First-principles data

intermetallic Sc8Zr (Fmm2) by r2SCAN -> energy above hull 69 meV/atom, cohesive energy 4.15 eV/atom, states at Fermi level 0.94 per eV per atom, unenhanced Sommerfeld coefficient 19.98 mJ/(mol K²), density 3.36 g/cm³